| formula | symmetry | theory | result |
|---|---|---|---|
| TaMo7F48 | I4/m | DFT-r2SCAN | cell volume 1812 Å³; number of atoms in the cell 112; volume per atom 16.18 Å³ |
| SnCdTlKTe$_4$ | I222, orthorhombic | DFT-HSE06 | cell volume (16 atoms) 552.3 Å³ |
| Ni$_2$Pt | P$\bar{3}$m1, trigonal | EAM (force field) | cell volume (3 atoms) 36.12 Å³ |
| B$_4$Te$_3$SeS$_4$ | P1, triclinic | r2SCAN+D3(BJ) | cell volume 303.6 Å³; number of formula units Z 1 |